Crystal, Space group, System, Method, Remark, Result
SnNiTb, "Pnma, orthorhombic", -, r2SCAN, "metallic, and in good metals electrons carry most of the heat", B/G 2.11; P-wave velocity VP 4.15 km s⁻¹; transverse wave speed cT 2.23 km s⁻¹; mean sound velocity vm 2.49 km s⁻¹; characteristic Debye temperature Θ 272 K; minimum lattice thermal conductivity κ_min 0.64 W/(m·K)
Al₆Ga₁₂V, "R3̄, rhombohedral", -, r2SCAN, -, cell volume per atom 17.7 Å³ per atom
ZnK₂Ge₂O₆, "C222₁, orthorhombic", -, r2SCAN, -, vibrational free energy at 50 K 62 meV/atom; vibrational free energy at 100 K 59 meV/atom; vibrational free energy at 200 K 45 meV/atom; vibrational free energy at 298 K 24 meV/atom; vibrational free energy at 600 K -79 meV/atom; vibrational free energy at 1000 K -270 meV/atom
InNb₂Zr₂, "P4/nmm, tetragonal", -, PBEsol, -, net spin moment 0.00 μB per atom
BaZnBO₃F, "P6̄, hexagonal", O on the F site, r2SCAN with HSE06 band edges, -, N_unpaired (q = +1) 0.00; N_unpaired (q = 0) 1; N_unpaired (q = -1) 0.00
chalcopyrite ZnGeP2, I-42d, -, r2SCAN, -, lowest ω_opt(Γ) (< 0 if imaginary) 101.6 cm-1
MoVSrO₆, "P1, triclinic", -, r2SCAN+U and HSE06, -, "max. thickness-shear k² 3.2 %; maximum effective transverse piezoelectric stress constant of a clamped thin film 0.72 C m⁻²; (e31,f²/ε)_max 2.5 GPa"
pyrochlore Sc2Si2O7, Fd-3m, -, r2SCAN, -, lowest ω_opt(Γ) (< 0 if imaginary) 37.81 cm-1
CsCl-type HgLa, -, -, r2SCAN, -, highest phonon frequency ω_max 109 cm-1; average phonon frequency 63 cm-1; Debye temperature θD from the average phonon frequency 121 K; width of the largest phonon bandgap 0 cm-1; zero-point energy correction 11.7 meV/atom; mass-specific isochoric heat capacity at 298 K 0.146 J g⁻¹ K⁻¹
Y3Zn9Al2, Immm, -, r2SCAN, -, elastic shear modulus 53.0 GPa; Young's modulus E 132 GPa; ν 0.24; crystal density 6.09 g/cm³; bulk modulus (K) 83.9 GPa; universal anisotropy 0.98
K2PaCl4F2, C2/m, -, r2SCAN+rVV10, -, μ_Pa 0.76 Bohr magnetons
Cr₃KSe₃, "P6₃/m, hexagonal", -, r2SCAN, -, vibrational free energy at 50 K 29 meV/atom; vibrational free energy at 100 K 24 meV/atom; vibrational free energy at 200 K 3 meV/atom; vibrational free energy at 298 K -28 meV/atom; vibrational free energy at 600 K -169 meV/atom; vibrational free energy at 1000 K -414 meV/atom
C15b Ni₄YMg, -, -1% strain applied along the [110] axis, r2SCAN, -, calculated energy band gap 0.00 eV
YSeF, "Cmcm, orthorhombic", -, r2SCAN, -, hydrostatic pressure coefficient of the energy gap -51.7 meV/GPa; calculated dE_g/d ln V 2.84 eV; calculated direct-gap volume deformation potential aV -0.89 eV; bulk modulus (K) 55.0 GPa
YVS4, P-1, at 1 GPa, rVV10, -, lowest ω_opt(Γ) (< 0 if imaginary) 78.53 cm-1
Cs2MgCdAs2, P-4m2, -, r2SCAN+rVV10, -, ΔE(VB1–VB2) 0.00 eV
Sn₂AgSr₂, "C2/m, monoclinic", -, r2SCAN, "metallic, and in good metals electrons carry most of the heat", B/G 1.52; P-wave velocity VP 3.67 km s⁻¹; transverse wave speed cT 2.17 km s⁻¹; mean sound velocity vm 2.41 km s⁻¹; characteristic Debye temperature Θ 230 K; minimum lattice thermal conductivity κ_min 0.46 W/(m·K)
amorphous Sb29Ge26Te24Se21, -, -, r2SCAN+rVV10, a learned potential made the glass; its conductivities tend to be high, "glass-limit thermal conductivity at 300 K from Cahill's formula 0.29 W/(m·K); κ_min (Cahill-Pohl, high-T limit) 0.30 W/(m·K); longitudinal speed of sound 2.51 km s⁻¹; transverse sound velocity 1.38 km s⁻¹"
"amorphous Ge–Sb–Te–S (24 at.% Ge, 36 at.% Sb, 26 at.% Te and 14 at.% S)", -, -, r2SCAN with HSE06's shift, a learned potential made the glass, refractive index n at λ = 1550 nm 4.892
C₂₀H₁₀F₂N₂O₂, "P1̄, triclinic", -, r2SCAN+rVV10 shifted to the HSE06 gap, -, refractive index for 589 nm light polarised at an angle of 52° to the a-axis 1.62; refractive index for 589 nm light polarised at an angle of 40° to the a-axis 1.80; 589 nm refractive index for polarization 31° off the c-axis 2.23
MoTa₂O₆, "P4₂/mnm, tetragonal", -, r2SCAN+U, -, B/G 2.43; P-wave velocity VP 6.39 km s⁻¹; transverse wave speed cT 3.29 km s⁻¹; mean sound velocity vm 3.69 km s⁻¹; characteristic Debye temperature Θ 480 K; minimum lattice thermal conductivity κ_min 1.4 W/(m·K)
DyGdCCl₂, "P3m1, trigonal", -, r2SCAN+rVV10, -, in-plane (ab) electron effective mass 0.31 m_e; conduction-band effective mass along c 1.9 m_e
Ag2HgSiTe3Se, Cm, -, G0W0@r2SCAN (with r2SCAN's spin-orbit coupling added), -, "calculated minimum direct band gap (G0W0+SOC) 0.91 eV; calculated ΔEg (direct minus fundamental, SOC-corrected G0W0) 0.00 eV"
Mo₂TaSe₄S₂, "R3m, rhombohedral", -, r2SCAN+rVV10, -, Fermi-level DOS including spin-orbit effects 0.25 per eV per atom
IrZnIn2, P63/mmc, -, r2SCAN, -, R(450 nm) 47 %; R(550 nm) 49 %; R(633 nm) 44 %; R(650 nm) 43 %
GaNiTa₄, "P4/mcc, tetragonal", -, r2SCAN, -, real part of the relative permittivity at 633 nm 6.5; ε2 at 633 nm 29
ZrCu₄S₄, "I4̄2m, tetragonal", biaxially strained by -0.8% in the (110) plane, r2SCAN, -, calculated energy band gap 1.87 eV
PaLi₂K₂Se₄, "C2/m, monoclinic", -, r2SCAN+rVV10, -, single-crystal elastic constant C46 1.5 GPa
ZnCuYLa, "F4̄3m, cubic", -, r2SCAN, -, lowest ω_opt(Γ) (< 0 if imaginary) 72.56 cm-1
Al₇Cu₂Y₂La, "R3̄m, rhombohedral", "(0001) face, terminated by half a plane of Al, with Y beneath", r2SCAN, -, E_surf 1.52 J/m^2
Tb₂Ba₃O₅Cl₂, "I4/mmm, tetragonal", -, r2SCAN, -, elastic shear modulus 33.2 GPa; Young's modulus E 86.5 GPa; ν 0.30; crystal density 5.93 g/cm³; bulk modulus (K) 70.6 GPa; universal anisotropy 0.70
Sr5MgAg2, I4/mcm, -, r2SCAN, -, free-carrier plasma frequency 2.66 eV; RMS Fermi velocity 4.00 ×10⁵ m/s; bulk resistivity × electron mean free path 29.4 ×10⁻¹⁶ Ω m²; minimum unscreened plasma frequency 2.29 eV; highest plasma frequency ωp in any direction 2.83 eV; product of resistivity and electron mean free path along the most favourable axis 26.3 ×10⁻¹⁶ Ω m²